{"formula": "Cd4TeSe3", "sg": "R3m", "case": "electrons", "xc": "HSE06 + SOC", "maximum PF/τ at 300 K [×10¹⁰ W/(m K² s)]": 1.3, "maximum PF/τ at 600 K [×10¹⁰ W/(m K² s)]": 3.5, "maximum PF/τ at 900 K [×10¹⁰ W/(m K² s)]": 6.3}
{"formula": "CSi", "sg": "P3m1", "case": "conduction electrons", "xc": "HSE06 + SOC", "maximum PF/τ at 300 K [×10¹⁰ W/(m K² s)]": 9.3, "maximum PF/τ at 600 K [×10¹⁰ W/(m K² s)]": 25, "maximum PF/τ at 900 K [×10¹⁰ W/(m K² s)]": 41}
{"formula": "BaSiTe3", "sg": "P-1", "case": "holes in the valence band", "xc": "HSE06 + SOC", "peak τ-scaled power factor σS²/τ at 300 K under the constraint abs(S) ≥ 100 μV K⁻¹ [×10¹⁰ W/(m K² s)]": 8.7}
{"formula": "AgMo2O8Y", "sg": "C2/m", "case": "conduction electrons", "xc": "r2SCAN + SOC", "maximum PF/τ at 300 K [×10¹⁰ W/(m K² s)]": 10, "maximum PF/τ at 600 K [×10¹⁰ W/(m K² s)]": 14, "maximum PF/τ at 900 K [×10¹⁰ W/(m K² s)]": 16}
{"formula": "ordered HgSe0.75S0.25", "sg": "Pmn2_1", "case": "holes in the valence band", "xc": "r2SCAN + SOC", "remark": "The undoped crystal's own electrons and holes change the coefficient by 10 μV/K or more up to 10¹⁹ per cm³ at 300 K, up to 10²⁰ at 600 K and up to 10²⁰ at 900 K, and the second set's often at heavier doping and lower temperature too. Those values, of which some even have their sign reversed, hang on the gap, and on giving electrons and holes the same relaxation time. r2SCAN usually makes a gap too narrow. HSE06 gives these bands a gap of 0.01 eV", "maximum PF/τ at 300 K [×10¹⁰ W/(m K² s)]": 6.7, "maximum PF/τ at 600 K [×10¹⁰ W/(m K² s)]": 21, "maximum PF/τ at 900 K [×10¹⁰ W/(m K² s)]": 34}
{"formula": "Ba2GaSnP", "sg": "P21/m", "case": "electrons", "xc": "HSE06 + SOC", "maximum PF/τ at 300 K [×10¹⁰ W/(m K² s)]": 13, "maximum PF/τ at 600 K [×10¹⁰ W/(m K² s)]": 28, "maximum PF/τ at 900 K [×10¹⁰ W/(m K² s)]": 39}
{"formula": "cubic perovskite F3HgRb", "sg": "Pm-3m", "case": "conduction electrons", "xc": "HSE06 + SOC", "maximum PF/τ at 300 K [×10¹⁰ W/(m K² s)]": 2.6, "maximum PF/τ at 600 K [×10¹⁰ W/(m K² s)]": 7.2, "maximum PF/τ at 900 K [×10¹⁰ W/(m K² s)]": 13}
{"formula": "SnTe", "sg": "Pnma", "case": "conduction electrons", "xc": "HSE06 + SOC", "peak τ-scaled power factor σS²/τ at 600 K under the constraint abs(S) ≥ 100 μV K⁻¹ [×10¹⁰ W/(m K² s)]": 23, "peak τ-scaled power factor σS²/τ at 900 K under the constraint abs(S) ≥ 100 μV K⁻¹ [×10¹⁰ W/(m K² s)]": 61}
{"formula": "AgErPb", "sg": "P-62m", "case": "holes in the valence band", "xc": "HSE06 hybrid DFT", "maximum PF/τ at 300 K [×10¹⁰ W/(m K² s)]": 5.3, "maximum PF/τ at 600 K [×10¹⁰ W/(m K² s)]": 12, "maximum PF/τ at 900 K [×10¹⁰ W/(m K² s)]": 17}
{"formula": "F12Sb2Zn", "sg": "P-1", "case": "holes in the valence band", "xc": "r2SCAN + SOC", "remark": "The holes are so heavy that they may hop rather than move in bands, which the calculation assumes", "maximum PF/τ at 300 K [×10¹⁰ W/(m K² s)]": 9.3, "maximum PF/τ at 600 K [×10¹⁰ W/(m K² s)]": 8.8, "maximum PF/τ at 900 K [×10¹⁰ W/(m K² s)]": 7.9}
{"formula": "CaH2P2O7", "sg": "C2/c", "case": "electrons", "xc": "HSE06 + SOC", "maximum PF/τ at 300 K [×10¹⁰ W/(m K² s)]": 3.0, "maximum PF/τ at 600 K [×10¹⁰ W/(m K² s)]": 8.4, "maximum PF/τ at 900 K [×10¹⁰ W/(m K² s)]": 16}
{"formula": "KNO2", "sg": "Cm", "case": "conduction electrons", "xc": "r2SCAN + SOC", "remark": "The electrons are so heavy that they may hop rather than move in bands, which the calculation assumes", "maximum PF/τ at 300 K [×10¹⁰ W/(m K² s)]": 12, "maximum PF/τ at 600 K [×10¹⁰ W/(m K² s)]": 11, "maximum PF/τ at 900 K [×10¹⁰ W/(m K² s)]": 8.9}
{"formula": "Cu4Se4Ti", "sg": "I-42m", "case": "holes in the valence band", "xc": "HSE06 + SOC", "maximum PF/τ at 300 K [×10¹⁰ W/(m K² s)]": 16, "maximum PF/τ at 600 K [×10¹⁰ W/(m K² s)]": 41, "maximum PF/τ at 900 K [×10¹⁰ W/(m K² s)]": 56}
{"formula": "F13Hf2Na5", "sg": "C2/m", "case": "holes in the valence band", "xc": "HSE06 + SOC", "remark": "The holes are so heavy that they may hop rather than move in bands, which the calculation assumes", "maximum PF/τ at 300 K [×10¹⁰ W/(m K² s)]": 16, "maximum PF/τ at 600 K [×10¹⁰ W/(m K² s)]": 18, "maximum PF/τ at 900 K [×10¹⁰ W/(m K² s)]": 18}
{"formula": "cubic Cl3PbRb", "case": "conduction electrons", "xc": "HSE06 + SOC", "peak τ-scaled power factor σS²/τ at 900 K under the constraint abs(S) ≥ 100 μV K⁻¹ [×10¹⁰ W/(m K² s)]": 9.3}
{"formula": "MoO3", "sg": "Cmcm", "case": "conduction electrons", "xc": "r2SCAN + SOC", "remark": "The undoped crystal's own electrons and holes change the coefficient by 10 μV/K or more up to 10¹⁹ per cm³ at 600 K and up to 10²⁰ at 900 K, and the second set's often at heavier doping and lower temperature too. Those values hang on the gap, and on giving electrons and holes the same relaxation time. r2SCAN usually makes a gap too narrow. HSE06 gives these bands a gap of 1.10 eV", "maximum PF/τ at 300 K [×10¹⁰ W/(m K² s)]": 8.4, "maximum PF/τ at 600 K [×10¹⁰ W/(m K² s)]": 22, "maximum PF/τ at 900 K [×10¹⁰ W/(m K² s)]": 37}
{"formula": "Bi2S2Te", "sg": "R3m", "case": "conduction electrons", "xc": "HSE06 + SOC", "peak τ-scaled power factor σS²/τ at 600 K under the constraint abs(S) ≥ 100 μV K⁻¹ [×10¹⁰ W/(m K² s)]": 6.0}
{"formula": "ClOSc", "sg": "Pmmn", "case": "holes in the valence band", "xc": "r2SCAN + SOC", "maximum PF/τ at 300 K [×10¹⁰ W/(m K² s)]": 23, "maximum PF/τ at 600 K [×10¹⁰ W/(m K² s)]": 45, "maximum PF/τ at 900 K [×10¹⁰ W/(m K² s)]": 56}
{"formula": "Ba2Sc2(B2O5)(BO3)2", "sg": "C2/c", "case": "holes", "xc": "HSE06 + SOC", "maximum PF/τ at 300 K [×10¹⁰ W/(m K² s)]": 9.6, "maximum PF/τ at 600 K [×10¹⁰ W/(m K² s)]": 14, "maximum PF/τ at 900 K [×10¹⁰ W/(m K² s)]": 13}
{"formula": "AgMgGaTe3", "sg": "Cm", "case": "electrons", "xc": "HSE06 + SOC", "peak τ-scaled power factor σS²/τ at 300 K under the constraint abs(S) ≥ 100 μV K⁻¹ [×10¹⁰ W/(m K² s)]": 6.5}
{"formula": "MgV2O6", "sg": "C2/c", "case": "electrons", "xc": "HSE06 + SOC", "remark": "The electrons are so heavy that they may hop rather than move in bands, which the calculation assumes", "maximum PF/τ at 300 K [×10¹⁰ W/(m K² s)]": 15, "maximum PF/τ at 600 K [×10¹⁰ W/(m K² s)]": 19, "maximum PF/τ at 900 K [×10¹⁰ W/(m K² s)]": 20}
{"formula": "Cs2PtC2", "sg": "P-3m1", "case": "electrons", "xc": "r2SCAN + SOC", "remark": "The undoped crystal's own electrons and holes change the coefficient by 10 μV/K or more up to 10¹⁸ per cm³ at 900 K, and the second set's often at heavier doping and lower temperature too. Those values hang on the gap, and on giving electrons and holes the same relaxation time. r2SCAN usually makes a gap too narrow. HSE06 gives these bands a gap of 1.53 eV", "peak τ-scaled power factor σS²/τ at 300 K under the constraint abs(S) ≥ 100 μV K⁻¹ [×10¹⁰ W/(m K² s)]": 4.8}
{"formula": "Al2As2Ba", "sg": "P2_1/c", "case": "holes in the valence band", "xc": "HSE06 + SOC", "maximum PF/τ at 300 K [×10¹⁰ W/(m K² s)]": 9.9, "maximum PF/τ at 600 K [×10¹⁰ W/(m K² s)]": 18, "maximum PF/τ at 900 K [×10¹⁰ W/(m K² s)]": 25}
{"formula": "Rb2S2", "sg": "P-62m", "case": "conduction electrons", "xc": "r2SCAN + SOC", "peak τ-scaled power factor σS²/τ at 300 K under the constraint abs(S) ≥ 100 μV K⁻¹ [×10¹⁰ W/(m K² s)]": 5.7, "peak τ-scaled power factor σS²/τ at 600 K under the constraint abs(S) ≥ 100 μV K⁻¹ [×10¹⁰ W/(m K² s)]": 26}